Simulation summary

crystal & space group & theory & result \\
\hline
HgGaAlGeAs4 & P-421m & r²SCAN & volume of the unit cell (16 atoms) 383.5 Å³ \\
Be$_{3}$GaPBi$_{2}$ & P-6m2 & PBE & volume of the unit cell (7 atoms) 143.1 Å³ \\
Li$_{2}$Mn$_{2}$Hg$_{13}$O$_{3}$ & P2/m & r²SCAN & volume of the unit cell 838.0 Å³; number of formula units Z 2; volume per atom 20.95 Å³ \\
BaAg$_{2}$CrS$_{4}$ & I-42m & r²SCAN & volume of the unit cell (16 atoms) 373.6 Å³ \\